Calculated properties

| Formula | Symmetry | Theory | Average nearest-neighbor distance around Se (CN = 2) [angstrom] |
|---|---|---|---|
| AlInSrTeSe3 | Aem2 | r2SCAN | 2.516 |